When the point defect Vac_Y in LaY7O12 (C2/c) (at (0, 0.72, 0.25), Wyckoff 4e, for the growth condition that minimizes the defect's E_f) is calculated with r²SCAN with HSE06 band edges (remark: further charges may be stable), the formation energy with Fermi level at valence band top (charge -3) is 10.61 eV.